[r2SCAN with HSE06 band edges] trigonal Na14Cd2O9 (space group P-3), Li-on-Cd substitution (LiCd) (remark: further charges may be stable): charge-state transition level (-1/0) referenced to the VBM = 1.65 eV, charge-state transition level (-1/0) under the CBM = 1.24 eV
[r2SCAN] tetragonal NiPtAl (space group I4mm): CIE L* = 75, a* coordinate in CIELAB color space = 1, b* = 5, chroma C* = 6
[r2SCAN+rVV10 with HSE06 band edges] orthorhombic KCuS (space group Pnma), F-on-S substitution (FS), in the growth limit that most favours this defect: formation energy (E_F = E_g/2) = 2.86 eV
[HISS] Ga2SiS (space group I-42d) (remark: doubtful): directionally averaged hole effective mass (harmonic mean) = 0.715 m_e